Q: What does r²SCAN give for Pb3ZrTi2O9 [Cm] (remark: signs depend on the cell's orientation)?
A: The electrons' part of the Pockels coefficient (r13) is -1.06 pm/V, the electrons' part of the Pockels coefficient (r62) is 1.36 pm/V, the electrons' part of the Pockels coefficient (r33) is 1.38 pm/V, the electrons' part of the Pockels coefficient (r11) is 1.32 pm/V, the electrons' part of the Pockels coefficient (r53) is 0.22 pm/V and the electrons' part of the Pockels coefficient (r42) is 0.91 pm/V.

Q: What does r²SCAN and r²SCAN+rVV10 give for TlSmP2Se6 [P21] (remark: signs depend on the cell's orientation)?
A: The electrons' part of the Pockels coefficient (r22) is -2.81 pm/V, the electrons' part of the Pockels coefficient (r61) is -0.29 pm/V, the electrons' part of the Pockels coefficient (r12) is -0.29 pm/V, the electrons' part of the Pockels coefficient (r63) is 0.16 pm/V, the electrons' part of the Pockels coefficient (r43) is -0.62 pm/V and the electrons' part of the Pockels coefficient (r41) is 0.16 pm/V.

Task: estimate the r²SCAN and r²SCAN+rVV10 result for wurtzite cuprous iodide (remark: signs depend on the cell's orientation).
Answer: electrons' part of the Pockels coefficient (r33) 0.16 pm/V, electrons' part of the Pockels coefficient (r13) -0.39 pm/V and electrons' part of the Pockels coefficient (r51) -0.38 pm/V

Q: What does r²SCAN give for Li8N2Te [I41md] (remark: signs depend on the cell's orientation)?
A: The electrons' part of the Pockels coefficient (r13) is 0.16 pm/V, the electrons' part of the Pockels coefficient (r33) is -0.17 pm/V and the electrons' part of the Pockels coefficient (r51) is 0.16 pm/V.

Q: What does r²SCAN give for Ca2TaN3 [Cmc21] (remark: signs depend on the cell's orientation)?
A: The electrons' part of the Pockels coefficient (r23) is -0.54 pm/V, the electrons' part of the Pockels coefficient (r42) is -0.52 pm/V, the electrons' part of the Pockels coefficient (r33) is 1.31 pm/V, the electrons' part of the Pockels coefficient (r13) is -0.17 pm/V and the electrons' part of the Pockels coefficient (r51) is -0.16 pm/V.